SevenNet-0 (machine-learned potential) predicts that Ti2ZnN (space group Cmcm) has a unit-cell volume (16 atoms) of 204.5 Å³.